Computed values

[DFT-r2SCAN] Y2S2Te (space group I4/mmm): conventional cell volume (10 atoms) = 273.6 Å³